| Compound | Method | Remark | Result |
|---|---|---|---|
| Na2HgO2 (001) grown on Ca3VN3 (001) | r²SCAN+rVV10 with HSE06 band edges | - | ΔEv (Na2HgO2 relative to Ca3VN3) -1.02 eV; ΔEc (Na2HgO2 relative to Ca3VN3) -0.14 eV |
| AgScO2 (01-12) grown on AlSb (110) | r²SCAN+rVV10 with HSE06 band edges | - | ΔEv (AgScO2 relative to AlSb) -1.92 eV; ΔEc (AgScO2 relative to AlSb) 0.05 eV |
| K2PdCl6 (111) grown on BaCu2O2 (100) | r²SCAN+rVV10 with HSE06 band edges | - | ΔEv (K2PdCl6 relative to BaCu2O2) -0.955 eV; ΔEc (K2PdCl6 relative to BaCu2O2) -1.40 eV |
| CaZn2P2 (0001) grown on InSe (0001) [P-6m2] | r²SCAN+rVV10 with HSE06 band edges | - | ΔEv (CaZn2P2 relative to InSe) 1.29 eV; ΔEc (CaZn2P2 relative to InSe) 1.68 eV |
| I-42d MgGeAs2(100) on F-43m GaAs(100), fit 2 | r²SCAN+rVV10 with HSE06 band edges | not checked against measurements | ΔEv (MgGeAs2 relative to GaAs) -0.34 eV; ΔEc (MgGeAs2 relative to GaAs) -0.13 eV |
| R-3m MgB9N(0001) on Fm-3m AgCl(100) | r²SCAN+rVV10 with HSE06 band edges | - | ΔEv (MgB9N relative to AgCl) 0.959 eV; ΔEc (MgB9N relative to AgCl) 0.954 eV |
| cubic CuI (110) grown on InP (110) | hybrid DFT (HSE06) | not checked against measurements | ΔEv (CuI relative to InP) 0.28 eV; ΔEc (CuI relative to InP) 1.44 eV |
| BeTe (110) grown on MgAs4 (100) | r²SCAN+rVV10 with HSE06 band edges | - | ΔEv (BeTe relative to MgAs4) -0.33 eV; ΔEc (BeTe relative to MgAs4) 0.65 eV |
| I4/mcm TlInSe2(211) on C2/m Ga2O3(100) | r²SCAN+rVV10 with HSE06 band edges | - | ΔEv (TlInSe2 relative to Ga2O3) 3.25 eV |
| Fm-3m BaF2(110) on I-42d MgSiAs2(100), fit 2 | r²SCAN+rVV10 with HSE06 band edges | - | ΔEv (BaF2 relative to MgSiAs2) -5.58 eV; ΔEc (BaF2 relative to MgSiAs2) 1.50 eV |
| Si2CN4 (100) grown on Sn2S3 (001) | r²SCAN+rVV10 with HSE06 band edges | - | ΔEv (Si2CN4 relative to Sn2S3) -2.25 eV; ΔEc (Si2CN4 relative to Sn2S3) 2.30 eV |
| GaP (110) grown on ZnGeP2 (110) | r²SCAN+rVV10 with HSE06 band edges | not checked against measurements | ΔEv (GaP relative to ZnGeP2) -0.09 eV; ΔEc (GaP relative to ZnGeP2) 0.25 eV |
| I-42d ZnSiAs2(110) on I-42d MgGeP2(110) | r²SCAN+rVV10 with dielectric-dependent hybrid r²SCAN band edges | not checked against measurements | ΔEv (ZnSiAs2 relative to MgGeP2) 0.75 eV; ΔEc (ZnSiAs2 relative to MgGeP2) 0.26 eV |
| Ga2AsP (001) [zincblende (100)] grown on SrWO4 (001) | r²SCAN+rVV10 with HSE06 band edges | - | ΔEv (Ga2AsP relative to SrWO4) 4.49 eV; ΔEc (Ga2AsP relative to SrWO4) 0.30 eV |
| PbO (100) grown on Na2Se (111) | r²SCAN+rVV10 with HSE06 band edges | - | ΔEv (PbO relative to Na2Se) -0.66 eV; ΔEc (PbO relative to Na2Se) -0.70 eV |
| F-43m SiC(110) on P42/mnm MgF2(110) | r²SCAN+rVV10 with HSE06 band edges | - | ΔEv (SiC relative to MgF2) 5.64 eV; ΔEc (SiC relative to MgF2) -1.77 eV |
| As2Te3 (100) grown on Ca2Al2O5 (110) | r²SCAN+rVV10 with HSE06 band edges | - | ΔEv (As2Te3 relative to Ca2Al2O5) 0.18 eV; ΔEc (As2Te3 relative to Ca2Al2O5) -4.44 eV |
| CuAlSe2 (101) grown on YOF (0001) | r²SCAN+rVV10 with HSE06 band edges | - | ΔEv (CuAlSe2 relative to YOF) 3.18 eV; ΔEc (CuAlSe2 relative to YOF) -1.17 eV |
| MgAl2O4 (111) grown on LuPO4 (110) | r²SCAN+rVV10 with HSE06 band edges | - | ΔEv (MgAl2O4 relative to LuPO4) 2.61 eV; ΔEc (MgAl2O4 relative to LuPO4) 1.59 eV |
| hexagonal CuAlO2 (10-10) grown on KMnF3 (100) | r²SCAN+rVV10 with HSE06 band edges | - | ΔEv (CuAlO2 relative to KMnF3) 1.88 eV; ΔEc (CuAlO2 relative to KMnF3) 0.308 eV |
| F-43m ZnS(110) on F-43m CdTe(110) | r²SCAN+rVV10 with HSE06 band edges | - | ΔEv (ZnS relative to CdTe) -0.995 eV; ΔEc (ZnS relative to CdTe) 1.12 eV |
| LaOBr (001) grown on PbClF (001) | r²SCAN+rVV10 with HSE06 band edges | - | ΔEv (LaOBr relative to PbClF) 0.55 eV |
| GaSb (110) grown on Si3Ge (112) [diamond structure (110)] | r²SCAN+rVV10 with HSE06 band edges | - | ΔEv (GaSb relative to Si3Ge) 0.10 eV; ΔEc (GaSb relative to Si3Ge) -0.11 eV |
| Sr3As4 (110) grown on ZnTe (100) | r²SCAN+rVV10 with HSE06 band edges | - | ΔEv (Sr3As4 relative to ZnTe) -0.48 eV; ΔEc (Sr3As4 relative to ZnTe) -1.38 eV |